We ran r2SCAN on PuNbO₆ (space group R3̄, rhombohedral) and found that its electron density of states mass is 2.6 m_e, its effective density of conduction states at 300 K is 1.1e+20 per cm³, its distance to the next conduction band of its spin is 0.00 eV, its hole mass is 2.0 m_e, its hole density of states mass is 7.0 m_e and its effective density of valence states at 300 K is 4.6e+20 per cm³. When K3HgNi2F9 (space group P-3m1) is calculated with r2SCAN+U, the electron density of states mass is 0.72 m_e, the effective density of conduction states at 300 K is 1.5e+19 per cm³, the distance to the next conduction band of its spin is 1.90 eV, the hole mass is 4.6 m_e, the hole density of states mass is 9.7 m_e and the effective density of valence states at 300 K is 7.6e+20 per cm³. We ran r2SCAN on BaAgB₉O₁₅ (space group R3c, rhombohedral) and found that its electron density of states mass is 0.87 m_e, its effective density of conduction states at 300 K is 2e+19 per cm³, its distance to the next conduction band is 0.58 eV, its hole density of states mass is 26 m_e, its effective density of valence states at 300 K is 3.3e+21 per cm³ and its distance to the next valence band is 0.00 eV. When NaZn₃F₇ (space group C2/c, monoclinic) is calculated with r2SCAN, the electron density of states mass is 0.51 m_e, the effective density of conduction states at 300 K is 9.2e+18 per cm³, the distance to the next conduction band is 2.87 eV, the hole mass is 1.8 m_e, the hole density of states mass is 2.1 m_e and the effective density of valence states at 300 K is 7.6e+19 per cm³. When Nb₃Se₅Cl₇ (space group P2₁/m, monoclinic) is calculated with r2SCAN+rVV10, the electron density of states mass is 9.2 m_e, the effective density of conduction states at 300 K is 7e+20 per cm³, the distance to the next conduction band is 0.00 eV, the hole mass is 1.8 m_e, the hole density of states mass is 3.4 m_e and the effective density of valence states at 300 K is 1.6e+20 per cm³. We ran r2SCAN on BaZnF₆ (space group R3̄m, rhombohedral) and found that its electron density of states mass is 13 m_e, its effective density of conduction states at 300 K is 1.2e+21 per cm³, its distance to the next conduction band of its spin is 0.00 eV, its hole mass is 3.9 m_e, its hole density of states mass is 4.8 m_e and its effective density of valence states at 300 K is 2.6e+20 per cm³. When SrCo₃(P₂O₇)₂ (space group P2₁/c, monoclinic) is calculated with r2SCAN+U, the electron density of states mass is 28 m_e, the effective density of conduction states at 300 K is 3.7e+21 per cm³, the distance to the next conduction band of its spin is 0.00 eV, the hole mass is 14 m_e, the hole density of states mass is 8.4 m_e and the effective density of valence states at 300 K is 6.1e+20 per cm³. When LaBiSe3 (space group Cmcm) is calculated with r2SCAN+rVV10, the electron density of states mass is 1.2 m_e, the effective density of conduction states at 300 K is 3.3e+19 per cm³, the distance to the next conduction band is 0.00 eV, the hole mass is 0.28 m_e, the hole density of states mass is 0.26 m_e and the effective density of valence states at 300 K is 3.3e+18 per cm³. We ran r2SCAN on Li4SrBr6 (space group Cmcm) and found that its electron density of states mass is 1.4 m_e, its effective density of conduction states at 300 K is 4e+19 per cm³, its distance to the next conduction band is 0.00 eV, its hole mass is 3.1 m_e, its hole density of states mass is 4.8 m_e and its effective density of valence states at 300 K is 2.6e+20 per cm³. When Li4TiOsO6 (space group C2) is calculated with r2SCAN, the electron density of states mass is 11 m_e, the effective density of conduction states at 300 K is 9.7e+20 per cm³, the distance to the next conduction band of its spin is 0.06 eV, the hole mass is 5.0 m_e, the hole density of states mass is 6.8 m_e and the effective density of valence states at 300 K is 4.4e+20 per cm³. We ran r2SCAN+rVV10 on Zr2I3Br3 (space group P-62m) and found that its electron density of states mass is 3.1 m_e, its effective density of conduction states at 300 K is 1.4e+20 per cm³, its distance to the next conduction band is 0.19 eV, its hole mass is 0.31 m_e, its hole density of states mass is 2.8 m_e and its effective density of valence states at 300 K is 1.1e+20 per cm³. When Rb₃Bi₂UTe₆ (space group C2/m, monoclinic) is calculated with r2SCAN+rVV10, the electron density of states mass is 1.1 m_e, the effective density of conduction states at 300 K is 2.9e+19 per cm³, the distance to the next conduction band of its spin is 0.17 eV, the hole mass is 38 m_e, the hole density of states mass is 14 m_e and the effective density of valence states at 300 K is 1.3e+21 per cm³. When K₃LiCu₂F₉ (space group P3̄m1, trigonal) is calculated with r2SCAN, the electron density of states mass is 11 m_e, the effective density of conduction states at 300 K is 8.6e+20 per cm³, the distance to the next conduction band of its spin is 0.00 eV, the hole mass is 13 m_e, the hole density of states mass is 8.4 m_e and the effective density of valence states at 300 K is 6.2e+20 per cm³. We ran r2SCAN on PrV2O6(IO3) (space group Pbcm) and found that its electron density of states mass is 13 m_e, its effective density of conduction states at 300 K is 1.1e+21 per cm³, its distance to the next conduction band is 0.00 eV, its hole mass is 5.4 m_e, its hole density of states mass is 5.6 m_e and its effective density of valence states at 300 K is 3.3e+20 per cm³. When Ge(BF₄)₂ (space group C2/m, monoclinic) is calculated with r2SCAN+rVV10, the electron density of states mass is 2.6 m_e, the effective density of conduction states at 300 K is 1e+20 per cm³, the distance to the next conduction band is 0.54 eV, the hole mass is 3.1 m_e, the hole density of states mass is 7.7 m_e and the effective density of valence states at 300 K is 5.4e+20 per cm³. When SrTeS2 (space group C2/c) is calculated with r2SCAN+rVV10, the electron density of states mass is 0.61 m_e, the effective density of conduction states at 300 K is 1.2e+19 per cm³, the distance to the next conduction band is 0.09 eV, the hole mass is 1.1 m_e, the hole density of states mass is 4.6 m_e and the effective density of valence states at 300 K is 2.4e+20 per cm³. When K₃Sr₂IrO₆ (space group C2/m, monoclinic) is calculated with r2SCAN, the electron density of states mass is 12 m_e, the effective density of conduction states at 300 K is 1e+21 per cm³, the distance to the next conduction band of its spin is 0.02 eV, the hole mass is 18 m_e, the hole density of states mass is 18 m_e and the effective density of valence states at 300 K is 1.8e+21 per cm³. We ran r2SCAN+U on Tl₃NiMn₂F₉ (space group P3̄m1, trigonal) and found that its electron density of states mass is 1.5 m_e, its effective density of conduction states at 300 K is 4.6e+19 per cm³, its distance to the next conduction band of its spin is 0.50 eV, its hole mass is 22 m_e, its hole density of states mass is 29 m_e and its effective density of valence states at 300 K is 3.9e+21 per cm³. When Sr2CaSe3 (space group Immm) is calculated with r2SCAN+rVV10, the electron density of states mass is 0.95 m_e, the effective density of conduction states at 300 K is 2.3e+19 per cm³, the distance to the next conduction band is 0.63 eV, the hole mass is 0.80 m_e, the hole density of states mass is 1.5 m_e and the effective density of valence states at 300 K is 4.4e+19 per cm³. When CuSO₄ (copper sulfate) (space group Pnma, orthorhombic) is calculated with r2SCAN, the electron density of states mass is 5.5 m_e, the effective density of conduction states at 300 K is 3.2e+20 per cm³, the distance to the next conduction band of its spin is 0.03 eV, the hole mass is 5.5 m_e, the hole density of states mass is 9.8 m_e and the effective density of valence states at 300 K is 7.7e+20 per cm³. When KSr2UO5 (space group Immm) is calculated with r2SCAN+U, the electron density of states mass is 3.2 m_e, the effective density of conduction states at 300 K is 1.4e+20 per cm³, the distance to the next conduction band of its spin is 0.05 eV, the hole density of states mass is 32 m_e, the effective density of valence states at 300 K is 4.5e+21 per cm³ and the distance to the next valence band of its spin is 1.34 eV. We ran r2SCAN+rVV10 on K₆NbTlAs₄ (space group Pnma, orthorhombic) and found that its electron density of states mass is 2.3 m_e, its effective density of conduction states at 300 K is 8.7e+19 per cm³, its distance to the next conduction band is 0.00 eV, its hole mass is 4.4 m_e, its hole density of states mass is 8.9 m_e and its effective density of valence states at 300 K is 6.7e+20 per cm³. When Sr2CaIn2As4 (space group C2/m) is calculated with r2SCAN+rVV10, the electron density of states mass is 0.53 m_e, the effective density of conduction states at 300 K is 9.8e+18 per cm³, the distance to the next conduction band is 0.73 eV, the hole mass is 0.58 m_e, the hole density of states mass is 1.1 m_e and the effective density of valence states at 300 K is 2.8e+19 per cm³. When K2PbMnCl6 (space group C2/m) is calculated with r2SCAN+U+rVV10, the electron density of states mass is 2.8 m_e, the effective density of conduction states at 300 K is 1.2e+20 per cm³, the distance to the next conduction band of its spin is 0.17 eV, the hole mass is 2.4 m_e, the hole density of states mass is 3.6 m_e and the effective density of valence states at 300 K is 1.7e+20 per cm³. We ran r2SCAN+U on CsMnSn₃O₈ (space group P1, triclinic) and found that its electron density of states mass is 0.38 m_e, its effective density of conduction states at 300 K is 5.9e+18 per cm³, its distance to the next conduction band of its spin is 0.37 eV, its hole mass is 7.0 m_e, its hole density of states mass is 7.5 m_e and its effective density of valence states at 300 K is 5.1e+20 per cm³. We ran r2SCAN on LaYO3 (space group P21/m) and found that its electron density of states mass is 0.66 m_e, its effective density of conduction states at 300 K is 1.3e+19 per cm³, its distance to the next conduction band is 1.73 eV, its hole mass is 2.6 m_e, its hole density of states mass is 7.1 m_e and its effective density of valence states at 300 K is 4.7e+20 per cm³. When MgHfTeO₆ (space group P3̄1c, trigonal) is calculated with r2SCAN, the electron density of states mass is 0.60 m_e, the effective density of conduction states at 300 K is 1.2e+19 per cm³, the distance to the next conduction band is 0.26 eV, the hole mass is 4.2 m_e, the hole density of states mass is 16 m_e and the effective density of valence states at 300 K is 1.6e+21 per cm³. We ran r2SCAN on wurtzite-derived Mg₂SbN₃ (space group Cmc2₁, orthorhombic) and found that its electron density of states mass is 0.24 m_e, its effective density of conduction states at 300 K is 2.9e+18 per cm³, its distance to the next conduction band is 2.34 eV, its hole mass is 1.1 m_e, its hole density of states mass is 2.2 m_e and its effective density of valence states at 300 K is 8e+19 per cm³. When UHBr₂ (space group R3m, rhombohedral) is calculated with r2SCAN+rVV10, the electron density of states mass is 2.4 m_e, the effective density of conduction states at 300 K is 9.5e+19 per cm³, the distance to the next conduction band of its spin is 0.01 eV, the hole mass is 13 m_e, the hole density of states mass is 20 m_e and the effective density of valence states at 300 K is 2.2e+21 per cm³. When K₄SmHo₃Se₈ (space group R3̄m, rhombohedral) is calculated with r2SCAN+rVV10, the electron density of states mass is 1.2 m_e, the effective density of conduction states at 300 K is 3.2e+19 per cm³, the distance to the next conduction band is 0.00 eV, the hole mass is 0.69 m_e, the hole density of states mass is 1.3 m_e and the effective density of valence states at 300 K is 3.9e+19 per cm³. We ran r2SCAN+U+rVV10 on FeSb(PO₄)₂ (space group P2₁/m, monoclinic) and found that its electron density of states mass is 22 m_e, its effective density of conduction states at 300 K is 2.6e+21 per cm³, its distance to the next conduction band of its spin is 0.00 eV, its hole mass is 1.9 m_e, its hole density of states mass is 5.0 m_e and its effective density of valence states at 300 K is 2.8e+20 per cm³. When Na2Ti6O13 (space group C2/m) is calculated with r2SCAN, the electron density of states mass is 14 m_e, the effective density of conduction states at 300 K is 1.4e+21 per cm³, the distance to the next conduction band is 0.00 eV, the hole mass is 11 m_e, the hole density of states mass is 16 m_e and the effective density of valence states at 300 K is 1.7e+21 per cm³.